Al<sub>3</sub>GaSe<sub>2</sub>S<sub>2</sub> (space group Cm, No. 8) was studied in SCAN+rVV10, where its unit cell volume equals 386.8 Å³ and its number of formula units Z equals 2.